First-principles data

Compound & Symmetry & Functional & Result \\
\hline
Ho$_5$Ni$_2$Sb & I4/mcm, tetragonal & r²SCAN & cell volume V 754.6 Å³; number of atoms in the cell 32 \\
TiS$_2$ & Pnma, orthorhombic & r²SCAN & cell volume V 499.4 Å³; number of atoms in the cell 24; volume per atom 20.81 Å³ \\
AsS$_2$ & P$\bar{3}$m1, trigonal & HSE06+D3(BJ) & cell volume V 56.38 Å³; number of atoms in the cell 3; volume per atom 18.79 Å³ \\
Cu$_3$AuAl$_4$O$_8$ & R$\bar{3}$m, rhombohedral & r²SCAN & cell volume V (hexagonal axes, 48 atoms) 488.2 Å³ \\
vacancy-ordered double perovskite Cs$_2$TiCl$_6$ & - & r²SCAN+rVV10 & cell volume V 1045 Å³; number of formula units Z 4; volume per atom 29.04 Å³ \\
PbSnMgSe$_3$ & Imm2, orthorhombic & GGA-PBEsol & cell volume V (12 atoms) 303.6 Å³; volume per atom 25.30 Å³ \\
Nb$_3$Mo$_3$Al$_2$ & Pmm2, orthorhombic & r²SCAN & cell volume V (Z = 1) 129.7 Å³; volume per atom 16.21 Å³ \\
Tl$_4$SiS$_4$ & Cc, monoclinic & r²SCAN & cell volume V (Z = 4) 1021 Å³ \\